Simulation summary

crystal; space group; system; theory; remark; result
full-Heusler TiCo2Ge; -; constrained to the TiCo2Si lattice; HSE06; -; calculated VBM–CBM gap 0.00 eV
HgCoF2; R-3m; -; r²SCAN+U+rVV10; -; "net magnetization 0.50 T; spin polarisation at the Fermi level -27 %"
RaTe2; I4/mcm; -; r²SCAN+rVV10; -; "Te–Te nearest-neighbor distance 2.79 Å; closest Ra–Te contact distance 3.67 Å"
NiAu5Ga4; C2/m; -; r2SCAN; -; "mean Bader charge on nickel atoms -0.38 e; mean Bader charge on gold atoms -0.42 e; mean Bader charge on gallium atoms 0.62 e"
FeAsP; Pmn2_1; evaluated at temperature T = 600 K; r2SCAN; -; "κph ∥ a 21 W/m-K; lattice thermal conductivity κl in the b direction 13 W/m-K; lattice part of the thermal conductivity along c 17 W/m-K"
CdGeP2 chalcopyrite; -; (110) plane strained biaxially by -3%; MACE-MPA-0 (machine-learned potential); -; frequency of the lowest Γ-point optical mode (negative values denote imaginary frequencies) 52.85 1/cm
C13H17NO2Se; P-1; -; r²SCAN+rVV10 shifted to the HSE06 gap; -; "long-wavelength index of refraction 1.76; high-frequency dielectric constant 3.11; optical constant n at 589 nm 1.82; long-wavelength birefringence 0.281; birefringence Δn at 589 nm 0.349; Vd 15"
NbRh0.5Fe0.5P; Pnma; random alloy; r2SCAN; -; "volumetric mass density 8.40 g/cm³; relative volume deviation from Vegard's law 0.2 %"
Ti3V2Ge3; P6_3/mcm; -; r2SCAN; -; "largest local moment 1.10 μB; net magnetization 0.00 T; modulus of the electron spin polarization P(EF) 0.00 %; lowest energy among non-FM spin configurations, referenced to FM -51 meV per magnetic atom"
NaHF; C2/m; -; r2SCAN; -; "frequency of the lowest Γ-point optical mode (negative values denote imaginary frequencies) 106.0 1/cm; mean high-frequency relative permittivity 1.719; orientationally averaged refractive index in the long-wavelength limit 1.311"
GaAs; -; defect pair of nitrogen on the arsenic site and tellurium on the arsenic site; r2SCAN; "the host may rearrange around N_As–Te_As(-1); at or just beyond a band edge in HSE06"; ε(+/-) − Ev 1.09 eV
a-Pb23.3Bi14Ba9.3O53.5; -; -; r²SCAN+rVV10; a learned potential made the glass; specific mass 7.60 g/cm³
antifluorite Na2O; -; -; PBEsol; -; "polycrystalline shear modulus in the Voigt-Reuss-Hill approximation 31.84 GPa; aggregate Young's modulus Y (VRH) 78.43 GPa; C11 107.4 GPa; C12 19.32 GPa; C44 25.57 GPa; ω_max(Γ) of the simulation cell 350.9 1/cm"
Pb2SnHg2Se5; R3m; -; r2SCAN; -; cell volume per atom 26.6 Å3/atom
Y3Pd2Si3; Cmcm; holes; HSE06 with spin–orbit coupling; -; highest power factor normalised by the relaxation time at 900 K 2.4 ×10¹⁰ W/(m K² s)
Li4B3C5; Pmm2; element: C; r2SCAN; -; mean C 1s core-level shift due to screening -0.67 eV